DFT results

r2SCAN gives IrAu4Zn5 (P4/mmm) an unscreened Drude plasma frequency ħω_p of 7.15 eV, a minimum Drude plasma frequency over polarization directions of 6.59 eV, a plasmonic figure of merit −ε′/ε″ at 633 nm of 1.4, a solar absorptance of an opaque sample of 24 %, a daylight transmission at 10 nm thickness of 31 % and an energy width ΔE of the hyperbolic window of 0.00 eV. r2SCAN gives Sr2LaZn2 (P4/mbm) an unscreened Drude plasma frequency ħω_p of 2.91 eV, a minimum Drude plasma frequency over polarization directions of 2.48 eV, a lowest bulk plasmon energy of 9.97 eV, a plasmonic figure of merit −ε′/ε″ at 633 nm of 0.50, a solar absorptance of an opaque sample of 39 % and a daylight transmission at 10 nm thickness of 38 %. r2SCAN+rVV10 predicts that SrCoGa (P4/nmm) has an unscreened Drude plasma frequency ħω_p of 2.67 eV, a minimum Drude plasma frequency over polarization directions of 2.12 eV, a lowest bulk plasmon energy of 11.75 eV, a plasmonic figure of merit −ε′/ε″ at 633 nm of 0.21, a solar absorptance of an opaque sample of 48 % and a daylight transmission at 10 nm thickness of 38 %. r2SCAN predicts that Ta3WB4 (Amm2) has an unscreened Drude plasma frequency ħω_p of 5.46 eV, a minimum Drude plasma frequency over polarization directions of 4.80 eV, a plasmonic figure of merit −ε′/ε″ at 633 nm of 0.06, a solar absorptance of an opaque sample of 41 %, a daylight transmission at 10 nm thickness of 23 % and an interband ε_2 averaged over 800–2500 nm of 31. r2SCAN predicts that Ba3Sc2O7 (I4/mmm) has an unscreened Drude plasma frequency ħω_p of 1.61 eV, a minimum Drude plasma frequency over polarization directions of 1.28 eV, a lowest bulk plasmon energy of 1.36 eV, a width of the transparency window above the plasmon of 0.00 eV, a solar absorptance of an opaque sample of 75 % and a daylight transmission at 10 nm thickness of 95 %. r2SCAN gives Sc2CrAl3 (P63/mmc) an unscreened Drude plasma frequency ħω_p of 2.43 eV, a minimum Drude plasma frequency over polarization directions of 2.25 eV, a lowest bulk plasmon energy of 15.30 eV, a plasmonic figure of merit −ε′/ε″ at 633 nm of 0.02, a solar absorptance of an opaque sample of 43 % and a daylight transmission at 10 nm thickness of 23 %. r2SCAN gives Tm2ReC2 (Pnma) an unscreened Drude plasma frequency ħω_p of 2.74 eV, a minimum Drude plasma frequency over polarization directions of 2.34 eV, a lowest bulk plasmon energy of 18.14 eV, a solar absorptance of an opaque sample of 54 %, a daylight transmission at 10 nm thickness of 32 % and an energy width ΔE of the hyperbolic window of 0.00 eV. r2SCAN gives Ba6PdPtIn (P312) an unscreened Drude plasma frequency ħω_p of 1.66 eV, a minimum Drude plasma frequency over polarization directions of 1.55 eV, a lowest bulk plasmon energy of 2.88 eV, a width of the transparency window above the plasmon of 0.00 eV, a plasmonic figure of merit −ε′/ε″ at 633 nm of 0.73 and a solar absorptance of an opaque sample of 48 %. r2SCAN gives ZrTa3B4 (Pmm2) an unscreened Drude plasma frequency ħω_p of 3.95 eV, a minimum Drude plasma frequency over polarization directions of 2.94 eV, a lowest bulk plasmon energy of 22.06 eV, a solar absorptance of an opaque sample of 46 %, a daylight transmission at 10 nm thickness of 26 % and an energy width ΔE of the hyperbolic window of 0.00 eV. r2SCAN gives Sc3PdGa3Ge2 (P-62m) an unscreened Drude plasma frequency ħω_p of 3.16 eV, a minimum Drude plasma frequency over polarization directions of 2.67 eV, a lowest bulk plasmon energy of 15.34 eV, a solar absorptance of an opaque sample of 47 %, a daylight transmission at 10 nm thickness of 19 % and an energy width ΔE of the hyperbolic window of 0.00 eV. r2SCAN predicts that CaY3Pt4 (I4/mmm) has an unscreened Drude plasma frequency ħω_p of 6.38 eV, a minimum Drude plasma frequency over polarization directions of 6.29 eV, a lowest bulk plasmon energy of 10.95 eV, a plasmonic figure of merit −ε′/ε″ at 633 nm of 0.55, a solar absorptance of an opaque sample of 37 % and a daylight transmission at 10 nm thickness of 42 %. r2SCAN gives Zr4Rh12P (Im-3m) an unscreened Drude plasma frequency ħω_p of 4.05 eV, a lowest bulk plasmon energy of 10.18 eV, a solar absorptance of an opaque sample of 42 %, a daylight transmission at 10 nm thickness of 14 % and an interband ε_2 averaged over 800–2500 nm of 34. r2SCAN gives Ca2Pd4SnGe3 (P-4m2) an unscreened Drude plasma frequency ħω_p of 5.03 eV, a minimum Drude plasma frequency over polarization directions of 2.75 eV, a lowest bulk plasmon energy of 12.96 eV, a plasmonic figure of merit −ε′/ε″ at 633 nm of 1.1, a solar absorptance of an opaque sample of 31 % and a daylight transmission at 10 nm thickness of 42 %. r2SCAN+rVV10 gives CuPdTe3 (P21/m) an unscreened Drude plasma frequency ħω_p of 2.77 eV, a minimum Drude plasma frequency over polarization directions of 1.75 eV, a lowest bulk plasmon energy of 16.91 eV, a plasmonic figure of merit −ε′/ε″ at 633 nm of 0.55, a solar absorptance of an opaque sample of 36 % and a daylight transmission at 10 nm thickness of 26 %. r2SCAN gives Cu3Au12Zn (P4/mmm) an unscreened Drude plasma frequency ħω_p of 7.10 eV, a minimum Drude plasma frequency over polarization directions of 6.90 eV, a plasmonic figure of merit −ε′/ε″ at 633 nm of 2.4, a solar absorptance of an opaque sample of 22 %, a daylight transmission at 10 nm thickness of 52 % and an energy width ΔE of the hyperbolic window of 0.00 eV. r2SCAN predicts that Ti3Co2In (P4/mmm) has an unscreened Drude plasma frequency ħω_p of 2.42 eV, a minimum Drude plasma frequency over polarization directions of 1.27 eV, a lowest bulk plasmon energy of 14.52 eV, a solar absorptance of an opaque sample of 46 %, a daylight transmission at 10 nm thickness of 21 % and an energy width ΔE of the hyperbolic window of 0.00 eV. r2SCAN gives PdPt2Sn4 (R-3m) an unscreened Drude plasma frequency ħω_p of 6.21 eV, a minimum Drude plasma frequency over polarization directions of 4.41 eV, a lowest bulk plasmon energy of 14.64 eV, a plasmonic figure of merit −ε′/ε″ at 633 nm of 0.29, a solar absorptance of an opaque sample of 35 % and a daylight transmission at 10 nm thickness of 27 %. r2SCAN gives Rh3PtGe4 (Pm) an unscreened Drude plasma frequency ħω_p of 3.64 eV, a minimum Drude plasma frequency over polarization directions of 1.85 eV, a lowest bulk plasmon energy of 19.69 eV, a solar absorptance of an opaque sample of 51 %, a daylight transmission at 10 nm thickness of 20 % and an energy width ΔE of the hyperbolic window of 0.22 eV. r2SCAN gives ZrTiNi2 (R-3m) an unscreened Drude plasma frequency ħω_p of 2.89 eV, a minimum Drude plasma frequency over polarization directions of 2.69 eV, a lowest bulk plasmon energy of 15.11 eV, a solar absorptance of an opaque sample of 44 %, a daylight transmission at 10 nm thickness of 22 % and an energy width ΔE of the hyperbolic window of 0.00 eV. r2SCAN predicts that ScHf3Mo8 (R3m) has an unscreened Drude plasma frequency ħω_p of 4.92 eV, a minimum Drude plasma frequency over polarization directions of 4.73 eV, a lowest bulk plasmon energy of 12.76 eV, a plasmonic figure of merit −ε′/ε″ at 633 nm of 0.01, a solar absorptance of an opaque sample of 35 % and a daylight transmission at 10 nm thickness of 10 %. r2SCAN predicts that Sc6SbP2S3 (C2/m) has an unscreened Drude plasma frequency ħω_p of 3.65 eV, a minimum Drude plasma frequency over polarization directions of 2.80 eV, a lowest bulk plasmon energy of 18.21 eV, a solar absorptance of an opaque sample of 57 %, a daylight transmission at 10 nm thickness of 49 % and an energy width ΔE of the hyperbolic window of 0.00 eV. r2SCAN predicts that CaRhGa6 (P4/mmm) has an unscreened Drude plasma frequency ħω_p of 5.65 eV, a minimum Drude plasma frequency over polarization directions of 4.72 eV, a lowest bulk plasmon energy of 14.22 eV, a plasmonic figure of merit −ε′/ε″ at 633 nm of 0.12, a solar absorptance of an opaque sample of 35 % and a daylight transmission at 10 nm thickness of 22 %. r2SCAN+rVV10 predicts that Sr2Pd3InSb4 (P-4m2) has an unscreened Drude plasma frequency ħω_p of 3.27 eV, a minimum Drude plasma frequency over polarization directions of 2.11 eV, a lowest bulk plasmon energy of 12.79 eV, a solar absorptance of an opaque sample of 50 %, a daylight transmission at 10 nm thickness of 36 % and an energy width ΔE of the hyperbolic window of 0.00 eV. r2SCAN predicts that V2PtN (R-3m) has an unscreened Drude plasma frequency ħω_p of 5.04 eV, a minimum Drude plasma frequency over polarization directions of 3.04 eV, a lowest bulk plasmon energy of 11.55 eV, a plasmonic figure of merit −ε′/ε″ at 633 nm of 0.12, a solar absorptance of an opaque sample of 35 % and a daylight transmission at 10 nm thickness of 16 %.